Compound & Space group & Case & Method & Remark & Result \\
\hline
RbKPtC₂ & P3m1, no. 156 & - & r²SCAN shifted to the HSE06 gap & - & calculated onset energy in excess of the band gap E_g 0.02 eV; E_onset (direct absorption, α = 10/μm) 1.78 eV; ideal solar conversion efficiency of a 0.5 micron thick PV cell without phonon-assisted absorption 28.1 % \\
Pt₂Ni₃B₂ & C2/m, no. 12 & neutral vacant Ni site (Va_Ni) (4-fold site), calculated in a cell of 35 atoms & DFT-PBEsol & - & electronic density of states near the Fermi level (within about 0.4 eV) 0.595 states/eV per atom \\
Cu₃B₇O₁₃Cl & F4̄3c, no. 219 & - & DFT-r2SCAN & - & volume 8.8 A^3/atom \\
C15 YIr2 & Fd-3m & - & DFT-r2SCAN & - & room-temperature resistivity 73.0 μΩ·cm \\
sinoite (Si₂N₂O) & - & F-P pair (F_O–P_Si) & DFT-r2SCAN & some electrons of F_O–P_Si(-4) may be the host's own; F_O–P_Si(-4) may not be converged & ε(2−/4−) − E_v 5.23 eV \\
Ba2ZnSi & P21/m & - & DFT-r2SCAN & - & reflectance at 450 nm 43 %; reflectance at 550 nm 39 %; reflectance at 633 nm 39 %; reflectance at 650 nm 40 % \\
AlGaPbBr6 & R3 & - & optPBE-vdW & - & formation energy per atom -1.19 eV/atom \\
Ta₂W₂Ru & I4/mmm, no. 139 & - & DFT-r2SCAN & - & Ta 5d PDOS at E_F (states/eV/Ta atom) 0.65; W 5d PDOS at E_F (states/eV/W atom) 0.35; Ru 4d PDOS at E_F (states/eV/Ru atom) 0.99 \\
InZr₂Te₄ & P2/m, no. 10 & - & r²SCAN+rVV10 & - & 11 component of the elastic stiffness tensor in Voigt notation 67.7 GPa; 12 component of the elastic stiffness tensor in Voigt notation 18.9 GPa; 13 component of the elastic stiffness tensor in Voigt notation 12.2 GPa; 22 component of the elastic stiffness tensor in Voigt notation 69.0 GPa; 23 component of the elastic stiffness tensor in Voigt notation 13.4 GPa; 33 component of the elastic stiffness tensor in Voigt notation 40.9 GPa \\
Li₁₀RhIrPd₈In₁₂ & F4̄3m, no. 216 & (110) face & DFT-r2SCAN & - & r2SCAN E_ads(CH₄, molecular) -0.14 eV \\
a-ZrO₂/Al₃Ir interface & - & - & r²SCAN with HSE06 band edges & a learned potential made the glass; doubtful & p-type Schottky barrier height 4.255 eV \\
orthorhombic antiperovskite Ba₃SiO & - & n-type conduction & HSE06 with spin–orbit coupling & - & Seebeck coefficient S at room temperature and doping concentration 1e+18 cm⁻³ -381 μV/K; Seebeck coefficient S at room temperature and doping concentration 1e+19 cm⁻³ -196 μV/K; Seebeck coefficient S at room temperature and doping concentration 1e+20 cm⁻³ -75 μV/K; Seebeck coefficient S at room temperature and doping concentration 1e+21 cm⁻³ -33 μV/K \\